First-principles data

Formula  Symmetry  Method  Remark  Magnetic moment per formula unit [μB]
Mn2GaC MAX phase  -  MS1  other calculations of this phase find no net moment  4.77
Fe2Co  Fmmm  DFT-PBEsol  another spin order may be lower  6.71
CaCd(SeCN)4  I-4  DFT (r2SCAN)  -  0.00
GdPdSn  P-62m  hybrid DFT (HSE06)  other calculations of this phase find no net moment  7.20
TaVH2Se4  P-6m2  DFT (r2SCAN)  -  0.00
Tl3Mn2SbSe6  C2/m  r2SCAN+rVV10  -  8.15
TaMn  Pm-3m  DFT (r2SCAN)  -  0.00
SnICl  Pnma  r2SCAN+rVV10  -  0.00
Sc2TiFeRu4  I41/amd  DFT (r2SCAN)  -  0.00
Ti3Ir2Ge3  P-62m  DFT (r2SCAN)  -  0.4
β-iron monoboride  -  revPBE  -  1.2
Ag2FeGeSe4  Pmn21  DFT-PBEsol  not the ground state  3.95
CaCoNiPb2  P42/mmc  WC  another spin order may be lower  1.19
Cu2Mn2TeO6  C2/m  DFT (r2SCAN)  not the ground state  8.00
LiIn5Se8  P4332  r2SCAN+rVV10  -  0.00
Ru4PdGa5  P4/mmm  DFT (r2SCAN)  -  0.37
Be35WSe36  P3m1  DFT (r2SCAN)  -  4.00
CuAuO2  P21/c  r2SCAN+U  -  0.00
FeCoF6  R-3  WC  -  1.00
Sc5MoS9  R3  DFT (r2SCAN)  -  0.00
Cu5CoSbO6  Cc  PBE+U  another spin order may be lower  3.0
LuGdIn2  Fm-3m  PBE+U  another spin order may be lower  7.33
NiFeO(PO4)  C2/c  r2SCAN+U  -  0.00
ZrRhAs  P63mc  DFT (r2SCAN)  -  0.00
Np3As4  I-43d  DFT (r2SCAN)  -  0.00
NaLiScMnSe4  P2/m  hybrid DFT (HSE06)  another spin order may be lower  4.0
Gd3Ni6Ga2  Im-3m  DFT (r2SCAN)  the magnetic order is undecided  22.35
Y9CdTaMo5O32  P2  DFT-PBEsol  -  0.00
CsCl-type iron rhodium  -  DFT-PBEsol  -  4.20
Ni7Li3  C2/m  DFT (LDA)  another spin order may be lower  2.10
Mn2Pd6Ag  C2/m  r2SCAN+rVV10  not the ground state  9.78
MgFe2Co2Si3  P-4m2  DFT (r2SCAN)  -  0.00